DFT results

Compound  Symmetry  Functional  Vibrational Helmholtz energy A_vib at 50 K [meV atom⁻¹]  Vibrational Helmholtz energy A_vib at 100 K [meV atom⁻¹]  Vibrational Helmholtz energy A_vib at 200 K [meV atom⁻¹]  Vibrational Helmholtz energy A_vib at 298 K [meV atom⁻¹]  Vibrational Helmholtz energy A_vib at 600 K [meV atom⁻¹]  Vibrational Helmholtz energy A_vib at 1000 K [meV atom⁻¹]
Li5Pt2H9 (lithium platinum hydride)  I4/mcm  DFT-r2SCAN  130  128  121  107  40  -96
Mg5NiO6 (magnesium nickel oxide)  C2/m  r2SCAN+U  72  72  67  56  -13  -161